DFT-r2SCAN predicts that tetragonal La2ScRh4Si3 (P-4m2) has an energy above the convex hull of 17 meV per atom, a crystal binding energy relative to isolated atoms of 5.85 eV per atom, a Fermi-level density of states of 0.52 per eV per atom, a bare linear specific-heat coefficient γb of 12.2 mJ/(mol K²) and a crystal density of 7.42 g/cm³.

DFT-r2SCAN gives La5Pt2In (I4/mcm) an energy above the convex hull of 13 meV per atom, a crystal binding energy relative to isolated atoms of 5.03 eV per atom, a Fermi-level density of states of 0.88 per eV per atom, a bare linear specific-heat coefficient γb of 16.48 mJ/(mol K²), a crystal density of 8.28 g/cm³ and an energy of formation including the spin-orbit interaction of -0.846 eV per atom.

DFT-r2SCAN predicts that tetragonal Ca2Pd4InSb3 (P-4m2) has an energy above the convex hull of 45 meV per atom, a crystal binding energy relative to isolated atoms of 3.83 eV per atom, a Fermi-level density of states of 0.47 per eV per atom, a bare linear specific-heat coefficient γb of 11.1 mJ/(mol K²), a crystal density of 7.37 g/cm³ and an energy of formation including the spin-orbit interaction of -0.763 eV per atom.

DFT-r2SCAN predicts that orthorhombic La2Mg4IrPt (Amm2) has an energy above the convex hull of 1 meV per atom, a crystal binding energy relative to isolated atoms of 4.06 eV per atom, a Fermi-level density of states of 0.58 per eV per atom, a bare linear specific-heat coefficient γb of 10.96 mJ/(mol K²), a crystal density of 6.82 g/cm³ and an energy of formation including the spin-orbit interaction of -0.610 eV per atom.